Simulation summary

compound & symmetry & case & method & remark & result \\
\hline
GeSi7 & P-43m, no. 215 & - & DFT (PBEsol) & - & average volume per atom 20.3 Å^3/atom \\
Ba3CaZn3 & Cmcm & - & r2SCAN meta-GGA & - & imaginary part of the interband dielectric function at 3 eV 4.0; imaginary part of the interband dielectric function at 5 eV 3.3 \\
MoRh6Zn5 & Cmmm, no. 65 & - & r2SCAN meta-GGA & - & reflectance (λ = 450 nm) 60 %; reflectance (λ = 550 nm) 59 %; reflectance (λ = 633 nm) 59 %; reflectance (λ = 650 nm) 59 % \\
Tl2CdSnTe4 & I-42m, no. 121 & holes & r2SCAN + spin-orbit coupling & The undoped crystal's own electrons and holes change the coefficient by 10 μV/K or more up to 10¹⁸ per cm³ at 600 K and up to 10¹⁹ at 900 K, and the second set's often at heavier doping and lower temperature too. Those values, of which some even have their sign reversed, hang on the gap, and on giving electrons and holes the same relaxation time. r2SCAN usually makes a gap too narrow. HSE06 gives these bands a gap of 0.68 eV & Seebeck coefficient S at T = 600 K and doping concentration 1e+18 cm⁻³ 324 uV/K; Seebeck coefficient S at T = 600 K and doping concentration 1e+19 cm⁻³ 300 uV/K; Seebeck coefficient S at T = 600 K and doping concentration 1e+20 cm⁻³ 129 uV/K; Seebeck coefficient S at T = 600 K and doping concentration 1e+21 cm⁻³ 60 uV/K \\
La2TiVN5 & Cmc21, no. 36 & (100) surface plane, terminated by La2TiVN5 over La2TiVN5 & r2SCAN meta-GGA & - & specific surface energy 1.58 J/m^2 \\
Ba3Cu2Al9 & Immm, no. 71 & - & r2SCAN meta-GGA & - & elastic modulus c44 33.3 GPa; elastic modulus c55 42.5 GPa; elastic modulus c66 39.4 GPa \\
Mg4Pt2Ag & R-3m, no. 166 & - & r2SCAN, from the Fermi surface & - & average Drude plasma frequency 5.63 eV \\
ThRh2B2C & I4/mmm & electrons & r2SCAN + spin-orbit coupling & The undoped crystal's own electrons and holes change the coefficient by 10 μV/K or more up to 10²¹ per cm³ at 300 K, up to 10²¹ at 600 K and up to 10²¹ at 900 K, and the second set's often at heavier doping and lower temperature too. Those values, of which some even have their sign reversed, hang on the overlap, and on giving electrons and holes the same relaxation time. r2SCAN can close a real gap & Seebeck coefficient S at T = 900 K and doping concentration 1e+18 cm⁻³ -3 uV/K; Seebeck coefficient S at T = 900 K and doping concentration 1e+19 cm⁻³ -3 uV/K; Seebeck coefficient S at T = 900 K and doping concentration 1e+20 cm⁻³ -3 uV/K; Seebeck coefficient S at T = 900 K and doping concentration 1e+21 cm⁻³ -3 uV/K \\
NaCuMnSe2 & P3m1, no. 156 & - & BEEF-vdW & - & formation energy from the elements -0.62 eV per atom \\
Pb15TiO17 & Pmm2 & - & r2SCAN+rVV10 & without LO-TO splitting & top zone-centre optical mode 778 1/cm \\
Y2SiO4Se & Pbcm, no. 57 & - & r2SCAN meta-GGA & - & effective hole mass parallel to b 0.33 m_0; c-axis hole mass m_h,c 18 m_0; hole effective mass along [100] 26 m_0 \\
Ba3Zn9Ga2 & Immm & - & r2SCAN meta-GGA & - & number of 5p electrons per barium atom in filled states 6.0; occupied Ba 5p band centre relative to E_F -13.89 eV; number of 3d electrons per zinc atom in filled states 10; occupied Zn 3d band centre relative to E_F -7.46 eV; number of 4s electrons per gallium atom in filled states 1.6; occupied Ga 4s band centre relative to E_F -6.10 eV \\